First-principles data

Within DFT (r2SCAN), hexagonal ordered Ba0.5Ca0.5Ag2 (P6/mmm, hexagonal) is found to have a transition temperature Tc calculated with μ* set to 0.10 of 0.00 K and a transition temperature Tc calculated with μ* set to 0.16 of 0.00 K.
Ba3Al2P4 (C2/c) was studied in HSE06 + SOC, where its undoped electrical conductivity over relaxation time at 900 K equals 0.00015 ×10¹⁸ per Ω m s.
Within DFT (r2SCAN), a neutral Zn monovacancy (VZn) (5-fold site) in tetragonal Ga4Zn3PtLa2 (P-4m2, tetragonal) (40-atom cell) is found to have an average outward movement of the atoms coordinating the defect site of -0.143 Å and a largest host-atom relaxation distance of 0.236 Å.
tetragonal In2HfSc9 (P4/mmm, tetragonal) was studied in DFT (r2SCAN), where its plasma frequency ωp equals 1.65 eV, its rms electron group velocity at EF equals 1.83 ×10⁵ m/s, its electrical resistivity times electron MFP equals 36.7 ×10⁻¹⁶ Ω m², its minimum unscreened plasma frequency equals 1.46 eV, its ωp,max equals 1.73 eV and its ρλ along the most favorable axis equals 31.9 ×10⁻¹⁶ Ω m².